amorphous GeO2, electrons trapped by the film itself
functional: HSE06 hybrid DFT
remark: this method failed its lab check; a learned potential made the glass; often metastable
standard deviation over sites of the 0/-1 transition level above the valence band edge: 0.50 eV

a-Si3N4, Bi at the Si position
functional: HSE06 hybrid DFT
remark: this method failed its lab check in oxides; a learned potential made the glass; the carrier often lies away from the defect
standard deviation over sites of the -1/-2 transition level above the valence band edge: 0.41 eV

amorphous silicon-oxygen (33.3 at.% Si and 66.7 at.% O), Pt in an interstitial position
functional: HSE06 hybrid DFT
remark: this method failed its lab check; a learned potential made the glass; HSE06 spreads holes too much in silica
standard deviation over sites of the +2/+1 transition level above the valence band edge: 0.19 eV
standard deviation over sites of the +1/0 transition level above the valence band edge: 0.16 eV
standard deviation over sites of the 0/-1 transition level above the valence band edge: 0.45 eV